DFT results

According to PET-MAD corrected by r²SCAN, by classical dynamics, Bi3LuO6 (I-42m) (element: O, temperature: 1200, vacancies: 2) has a log₁₀ of the oxygen self-diffusion coefficient (or its upper limit) from molecular dynamics with a DFT-corrected interatomic potential at 1200 K with 2% of O sites vacant of -5.96 cm²/s and a log σ_ion (or upper bound) for O at T = 1200 K and 2% O-site vacancy concentration of -0.53 log₁₀ of S/cm.